Computed values

Q: What does r2SCAN+rVV10 give for Fm-3m GeTe(110) on Pnma YAlO3(100)?
A: The ideal work of separation is 0.570 J/m2, the smallest cross-interface atomic separation is 2.00 Å and the dipole potential step across the interface is 0.983 eV.

Task: estimate the r2SCAN+rVV10 result for F-43m HoAuSn(100) on Fm-3m PbS(100).
Answer: ideal work of separation 0.79 J/m2 and smallest cross-interface atomic separation 2.60 Å

Q: What does r2SCAN+rVV10 give for Cu(111) on YVO4(110) (zircon structure) (remark: this method failed a lab check: a work of adhesion's change between two substrates)?
A: The ideal work of separation is 0.68 J/m2, the W_adh (upper limit 2 × metal surface energy) is 0.68 J/m2 and the equilibrium contact angle is 129 degrees.

Q: What does r2SCAN+rVV10 give for cubic TaC (100)/tetragonal Zr3GeO8 (001) (remark: this method failed a lab check: work of separation)?
A: The ideal work of separation is 1.57 J/m2.

Q: What does r2SCAN+rVV10 give for cubic CdSe (100)/tetragonal LaCuOS (001)?
A: The ideal work of separation is 0.86 J/m2, the smallest cross-interface atomic separation is 2.43 Å and the dipole potential step across the interface is 0.21 eV.

Task: estimate the r2SCAN+rVV10 result for orthorhombic Ag2SO4 (111)/tetragonal MgF2 (100).
Answer: ideal work of separation 0.398 J/m2, smallest cross-interface atomic separation 2.14 Å and dipole potential step across the interface -0.594 eV

Task: estimate the r2SCAN+rVV10 result for the RuAl (110)/HfN (110) interface.
Answer: ideal work of separation 3.65 J/m2, W_adh (upper limit 2 × metal surface energy) 3.65 J/m2, equilibrium contact angle 69.4 degrees and interfacial distance 2.16 Å

Task: estimate the r2SCAN+rVV10 result for tetragonal MgF2 (110)/cubic GaSb (110).
Answer: ideal work of separation 0.222 J/m2, smallest cross-interface atomic separation 2.28 Å and dipole potential step across the interface 0.0479 eV

Q: What does r2SCAN+rVV10 give for cubic ZrB12 (110)/rhombohedral Ga7Te10 (01-12) (remark: this method failed a lab check: work of separation)?
A: The ideal work of separation is 1.44 J/m2.

Task: estimate the r2SCAN+rVV10 result for Pmn21 Cu2MgSiSe4(110) on P21/c HfO2(10-1).
Answer: ideal work of separation 0.835 J/m2, smallest cross-interface atomic separation 1.97 Å and dipole potential step across the interface 0.871 eV

Q: What does r2SCAN+rVV10 give for C2/m As2Te3(001) on Fm-3m Na2S(110)?
A: The ideal work of separation is 0.306 J/m2, the smallest cross-interface atomic separation is 2.32 Å and the dipole potential step across the interface is 0.761 eV.

Task: estimate the r2SCAN+rVV10 result for tetragonal Sn (101)/hexagonal Hf2S (0001).
Answer: ideal work of separation 3.16 J/m2, smallest cross-interface atomic separation 3.02 Å and contact potential difference Φ(Sn) − Φ(Hf2S) -0.418 eV

Task: estimate the r2SCAN+rVV10 result for Fd-3m Ge(111) on P-31m Li2ZrF6(10-10).
Answer: ideal work of separation 0.235 J/m2, smallest cross-interface atomic separation 2.85 Å and dipole potential step across the interface 0.647 eV

Task: estimate the r2SCAN+rVV10 result for cubic YPd3 (100)/trirutile MgSb2O6 (100) (remark: this method failed a lab check: work of separation).
Answer: ideal work of separation 2.83 J/m2

Q: What does r2SCAN+rVV10 give for orthorhombic Cu3Sn (001)/tetragonal CuAlSe2 (101) (remark: this method failed a lab check: work of separation)?
A: The ideal work of separation is 0.839 J/m2.

Task: estimate the r2SCAN+rVV10 result for P63/mmc BN(0001) on F-43m AlSb(111)B, fit 2.
Answer: ideal work of separation 0.324 J/m2, smallest cross-interface atomic separation 2.31 Å and dipole potential step across the interface -1.38 eV

Task: estimate the r2SCAN+rVV10 result for orthorhombic ZrTe5 (010)/hexagonal Mg (10-10).
Answer: ideal work of separation 0.80 J/m2, smallest cross-interface atomic separation 2.68 Å and contact potential difference Φ(ZrTe5) − Φ(Mg) 0.93 eV

Task: estimate the r2SCAN+rVV10 result for Pm-3m LaPd3(110) on Im-3m Ta(110), fit 2.
Answer: ideal work of separation 4.18 J/m2, smallest cross-interface atomic separation 2.53 Å and contact potential difference Φ(LaPd3) − Φ(Ta) -0.614 eV

Q: What does r2SCAN+rVV10 give for P-3m1 BaMg2Bi2(0001) on F-43m AlAs(110)?
A: The ideal work of separation is 0.77 J/m2, the smallest cross-interface atomic separation is 2.54 Å and the dipole potential step across the interface is -1.10 eV.

Task: estimate the r2SCAN+rVV10 result for R-3m MoB2(10-11) on I4/mcm Mo5Si3(110).
Answer: ideal work of separation 5.21 J/m2, smallest cross-interface atomic separation 2.12 Å and contact potential difference Φ(MoB2) − Φ(Mo5Si3) 0.68 eV

Task: estimate the r2SCAN+rVV10 result for hexagonal Ti (0001)/cubic C (100), fit 3 (remark: this method failed a lab check: work of separation).
Answer: ideal work of separation 5.91 J/m2

Task: estimate the r2SCAN+rVV10 result for I4/mmm In(001) on Fm-3m PbS(100) (remark: this method failed a lab check: work of separation).
Answer: ideal work of separation 0.55 J/m2

Task: estimate the r2SCAN+rVV10 result for hexagonal MgTe (11-20)/monoclinic HgCdO2 (11-1).
Answer: ideal work of separation 0.77 J/m2, smallest cross-interface atomic separation 1.96 Å and dipole potential step across the interface 1.06 eV

Q: What does r2SCAN+rVV10 give for chalcopyrite MgGeAs2 (001)/tetragonal ZnSnAs2 (100)?
A: The work of separation W_sep is 2.06 J/m2 and the min. cross-interface atomic distance is 2.40 Å.

Q: What does r2SCAN+rVV10 give for A15 W (110)/monoclinic Cu6Sn5 (100)?
A: The ideal work of separation is 3.87 J/m2, the smallest cross-interface atomic separation is 2.61 Å and the contact potential difference Φ(W) − Φ(Cu6Sn5) is 0.26 eV.

Task: estimate the r2SCAN+rVV10 result for the Ag (001)/N-terminated tungsten carbide-type TaN (10−12) interface.
Answer: ideal work of separation 1.25 J/m2, W_adh (upper limit 2 × metal surface energy) 1.25 J/m2, equilibrium contact angle 91.9 degrees and interfacial distance 1.87 Å

Task: estimate the r2SCAN+rVV10 result for the TiN (001)/YTaO4 (010) interface (remark: this method failed a lab check: a work of adhesion's change between two substrates).
Answer: ideal work of separation 0.74 J/m2, W_adh (upper limit 2 × metal surface energy) 0.74 J/m2 and equilibrium contact angle 126 degrees

Task: estimate the r2SCAN+rVV10 result for tetragonal Cu2ZnGeSe4 (001)/CrVO4-type InVO4 (011).
Answer: ideal work of separation 0.514 J/m2, smallest cross-interface atomic separation 1.97 Å and dipole potential step across the interface -0.408 eV

Q: What does r2SCAN+rVV10 give for rhombohedral Bi3Se4 (0001)/orthorhombic TiGe2 (010)?
A: The ideal work of separation is 0.99 J/m2, the smallest cross-interface atomic separation is 2.65 Å and the contact potential difference Φ(Bi3Se4) − Φ(TiGe2) is 0.10 eV.

Task: estimate the r2SCAN+rVV10 result for tetragonal TiAl3 (101)/rhombohedral RbDyO2 (10-14) (remark: this method failed a lab check: work of separation).
Answer: ideal work of separation 1.16 J/m2

Task: estimate the r2SCAN+rVV10 result for cubic ZnSe (110)/orthorhombic KO (110).
Answer: ideal work of separation 0.47 J/m2, smallest cross-interface atomic separation 1.98 Å and dipole potential step across the interface 2.02 eV

Task: estimate the r2SCAN+rVV10 result for Fm-3m Th(110) on F-43m ZnTe(110) (remark: this method failed a lab check: work of separation).
Answer: ideal work of separation 1.74 J/m2